Crystal & Space group & Functional & Result \\
\hline
Cs3BrI2 & P4/mmm & SevenNet-0+D3(BJ) (machine-learned potential) & volume of the conventional unit cell (6 atoms) 269.2 Å³; volume per atom 44.87 Å³ \\
Ga4 La1 Pt6 & P$\bar{6}$m2 & r2SCAN & volume of the conventional unit cell (11 atoms) 184.2 Å³; volume per atom 16.75 Å³ \\
C1 Ge4 Si3 & R3m & PBEsol & volume of the conventional unit cell (hexagonal axes) 453.3 Å³; number of formula units Z 3 \\
Ge1 Si3 & R3m & GFN1-xTB (tight binding) & volume of the conventional unit cell (hexagonal axes) 270.4 Å³; number of formula units Z 3; volume per atom 22.53 Å³ \\
In3PAs2 & P3m1 & LDA & volume of the conventional unit cell (6 atoms) 160.5 Å³ \\
Cd1 Mg1 Te2 & P3m1 & PET-OMAD-S (machine-learned potential) & volume of the conventional unit cell 135.2 Å³; number of atoms in the cell 4 \\
Cd1 Mg1 O2 & I$\bar{4}$2d & SevenNet-0 (machine-learned potential) & volume of the conventional unit cell (16 atoms) 231.9 Å³; volume per atom 14.50 Å³ \\
Br6 K1 Pu2 & P$\bar{3}$1m & r²SCAN+rVV10 & volume of the conventional unit cell (Z = 1) 336.0 Å³ \\
Mo3 Nb2 & I4/mmm & r2SCAN & volume of the conventional unit cell 164.7 Å³; number of formula units Z 2; volume per atom 16.47 Å³ \\
Mo1 Pd6 Zn1 & P4/mmm & HSE06 & volume of the conventional unit cell (8 atoms) 117.3 Å³ \\
O2 P6 Sr11 & P$\bar{4}$m2 & r2SCAN & volume of the conventional unit cell (Z = 1) 534.1 Å³ \\
C4H12CuN2O6 & C2/c & vdW-DF-C09 & volume of the conventional unit cell (Z = 4) 764.8 Å³ \\
Al3 As6 Ga2 In1 & P3m1 & GFN1-xTB (tight binding) & volume of the conventional unit cell (Z = 1) 275.3 Å³ \\
Ag2AuTlTiTe4 & P-42m & HSE12 & volume of the conventional unit cell (Z = 1) 304.6 Å³ \\
Mo2 Re1 S8 Sn1 & Amm2 & rVV10 & volume of the conventional unit cell 953.1 Å³; number of formula units Z 4 \\
Al6 Co2 Pt1 & Immm & PET-OMat-S (machine-learned potential) & volume of the conventional unit cell (18 atoms) 286.4 Å³ \\
Li1 Nd1 S1 Se1 & R3m & r2SCAN & volume of the conventional unit cell (hexagonal axes, Z = 3) 282.8 Å³; volume per atom 23.57 Å³ \\
HfSe & P-6m2 & r2SCAN & volume of the conventional unit cell 38.46 Å³; number of formula units Z 1; volume per atom 19.23 Å³ \\
Hf1 O8 Si3 & C2 & PBE & volume of the conventional unit cell (Z = 2) 439.7 Å³; volume per atom 18.32 Å³ \\
Al7 Ba2 Si1 & P$\bar{4}$m2 & r2SCAN & volume of the conventional unit cell 233.2 Å³; number of formula units Z 1 \\
CsSmS2 & R-3m & r2SCAN & volume of the conventional unit cell (hexagonal axes, 12 atoms) 371.0 Å³ \\
Ba1 Mg1 Si1 & P4/nmm & PBE & volume of the conventional unit cell (6 atoms) 170.5 Å³; volume per atom 28.41 Å³ \\
Ge1 Si15 & Amm2 & GFN1-xTB (tight binding) & volume of the conventional unit cell 708.0 Å³; number of atoms in the cell 32 \\
K1 Sb1 Sr1 & Pnma & r²SCAN+rVV10 & volume of the conventional unit cell (12 atoms) 470.9 Å³; volume per atom 39.24 Å³ \\